First-principles data

α-TiNI in Pmmn by r2SCAN+rVV10 → unit-cell volume (6 atoms) 124.9 Å³
BaSr3Ti4O12 in Pmm2 by HSE06 hybrid DFT → unit-cell volume (20 atoms) 242.4 Å³, volume per atom 12.12 Å³
Sr2HfZrO6 in C2/m by MACE-MPA-0 (machine-learned potential) → unit-cell volume (20 atoms) 283.6 Å³
Ti2V3N5 in P-6m2 by SevenNet-l3i5 (machine-learned potential) → unit-cell volume 92.09 Å³, number of formula units Z 1
Ti2NbAl3 in Cmmm by PET-OMAD-S (machine-learned potential) → unit-cell volume 191.6 Å³, number of atoms in the cell 12
TlBeF3 in P-62m by r2SCAN+rVV10 → unit-cell volume 243.6 Å³, number of atoms in the cell 15
SiSn in Fm-3m by DFT (PBEsol) → unit-cell volume (8 atoms) 173.8 Å³, volume per atom 21.73 Å³
Sr3La3AlGa2Si3 in C2 by HSEsol → unit-cell volume 660.3 Å³, number of atoms in the cell 24
K3CeU2O9 in P3m1 by r2SCAN+U → unit-cell volume 242.2 Å³, number of formula units Z 1
GdAuSn in F-43m by MACE-MPA-0 (machine-learned potential) → unit-cell volume (12 atoms) 312.7 Å³
MgPb3S4 in Pm-3m by r2SCAN meta-GGA → unit-cell volume (8 atoms) 199.1 Å³
anatase TiO2 in I41/amd by DFT (PBE) → unit-cell volume (Z = 4) 140.5 Å³
ScBAl2N4 in Pm by DFT (PBEsol) → unit-cell volume (Z = 1) 79.53 Å³, volume per atom 9.941 Å³
HfMoGe in Pnma by vdW-DF-cx → unit-cell volume (12 atoms) 201.5 Å³
HgIn4P4S in R3m by DFT (PBEsol) → unit-cell volume (hexagonal axes, Z = 3) 761.6 Å³
FeSiO3 in Pbca by DFT (PBEsol) (remark: it relaxed far from the starting structure) → unit-cell volume (80 atoms) 877.6 Å³, volume per atom 10.97 Å³
Al4PAs2Sb in Pmm2 by PET-OMat-S (machine-learned potential) → unit-cell volume 194.5 Å³, number of formula units Z 1
YSc7O7 in F-43m by r2SCAN meta-GGA → unit-cell volume 732.6 Å³, number of formula units Z 4, volume per atom 12.21 Å³
C5H3Br2N in Fmm2 by r2SCAN+rVV10 → unit-cell volume (Z = 4) 621.2 Å³
BiGaO3 in Pmc2_1 by r2SCAN meta-GGA → unit-cell volume 128.6 Å³, number of atoms in the cell 10, volume per atom 12.86 Å³
NaAl2BiO6 in R3 by r2SCAN+D3(BJ)-ATM → unit-cell volume (hexagonal axes, Z = 3) 310.0 Å³
TiMnSb in Pnma by r2SCAN meta-GGA → unit-cell volume (12 atoms) 220.1 Å³
Ba2Ge in Fm-3m by SCAN → unit-cell volume 518.8 Å³, number of atoms in the cell 12
YZr2N3 in I4/mmm by r2SCAN meta-GGA → unit-cell volume (12 atoms) 153.6 Å³, volume per atom 12.80 Å³